V₇Tc₇Ni₃Al₄B₁₄ (No. 38), (113) slab, treated as non-magnetic; DFT (PBEsol); surface formation energy 2.6 J m-2
Sc₄S (No. 166), (0001) slab, terminated by Sc over Sc and S; r2SCAN meta-GGA; surface formation energy 1.1 J m-2
KBiP₂S₆ (No. 4), (001) slab, terminated by a half-occupied layer of K over S; r2SCAN meta-GGA; surface formation energy 0.2 J m-2
Ca₃Mg₄ (No. 176), (0001) slab, 5.4-Å-thick slab; rMS-RPBEl (remark: doubtful: it includes the strain energy of another functional's geometry); surface formation energy 0.5 J m-2
chalcopyrite MgSnP₂, (110) slab, terminated by MgSnP₂ over MgSnP₂; r2SCAN meta-GGA; surface formation energy 0.8 J m-2
KSn₂Cl₅ (No. 140), (102) slab, terminated by Sn over Cl; r²SCAN+rVV10; surface formation energy 0.2 J m-2
Ba₂SrCa₂Ge₂N₆ (No. 15), (112̄) slab; r2SCAN meta-GGA; surface formation energy 0.9 J m-2
CaMgS₂ (No. 63), (001) slab, 10.9-Å-thick slab; SG4; surface formation energy 0.3 J m-2
RbBiMo₂O₈ (No. 164), (0001) slab; r2SCAN meta-GGA (remark: may be polar); surface formation energy 0.6 J m-2
NdRuBr (P-3m1), (0001) surface; r²SCAN+rVV10; surface formation energy 0.1 J m-2
PtSeTe (No. 12), (010) slab, 9.9-Å-thick slab; HSE06 hybrid DFT (remark: doubtful: it includes the strain energy of another functional's geometry); surface formation energy 0.9 J m-2
K₂Na(CO₃)(HCO₃)·2H₂O (No. 62), (001) slab, terminated by H over 2 O; r²SCAN+rVV10; surface formation energy 0.5 J m-2
ThRuZnH2 (P63/mmc), (10-11) surface; DFT (PBEsol); surface formation energy 1.4 J m-2
rutile MnF₂, (100) slab, terminated by F over Mn; r²SCAN+U; surface formation energy 0.6 J m-2
Sc₄RhSn₄ (No. 12), (001) slab; r2SCAN meta-GGA; surface formation energy 1.0 J m-2
CuIn5S8 (F-43m), (100) surface; r²SCAN+rVV10; surface formation energy 0.5 J m-2